DFT results

Crystal & Space group & Theory & Remark & Result \\
\hline
I4/mcm Mo$_5$Si$_3$(100)/Pmn2$_1$ AgCd$_2$GaS$_4$(100) stack & - & r²SCAN+rVV10 with HSE06 band edges & this method failed a lab check: a barrier's change between two metals on one substrate & n-type SBH 0.21 eV; p-type SBH 2.01 eV \\
AuAg$_3$Ti$_3$ & #38 & MACE-MPA-0 (machine-learned potential) & - & enthalpy of formation -0.11 eV atom⁻¹ \\
P6$_3$/mmc C(0001)/Pnma BaSi$_2$O$_5$(100) stack & - & r²SCAN+rVV10 & this method failed a lab check: work of separation & work of separation 0.28 J m-2 \\
Ga$_9$Sc$_2$Ca & #123 & DFT-r2SCAN & - & d$_{NN}$(Ga–Ga) 2.87 Å; Sc–Ga nearest-neighbor distance 2.87 Å; Ca–Ga nearest-neighbor distance 2.93 Å \\
AuBa$_2$As & #160 & r²SCAN+rVV10 & - & Ba–As nearest-neighbor distance 3.21 Å; Ba–Au nearest-neighbor distance 3.45 Å \\
CrAlPt$_2$O$_8$ & #71 & DFT-r2SCAN & - & Curie temperature (Tc) 74 K; magnetic transition temperature from mean-field theory (MFT) 125 K; Curie–Weiss temperature 125 K; magnon bandwidth W 94 meV \\
YBa$_2$TlS$_5$ & #36 & r²SCAN+rVV10 & - & average Tl Bader charge 0.90 e; average Ba Bader charge 1.49 e; average Y Bader charge 2.02 e; average S Bader charge -1.18 e \\
LaRhAl2 & Cmcm & DFT-r2SCAN & - & unscreened Drude ħω_p 3.77 eV; minimum principal-axis bare plasma energy ħω_p,min 3.55 eV; energy of the lowest-lying plasmon 13.84 eV; localized surface plasmon resonance quality factor −ε$_1$/ε$_2$ at 633 nm 0.14; solar absorptance of an opaque sample 43 %; daylight transmittance of a 10 nm film 29 % \\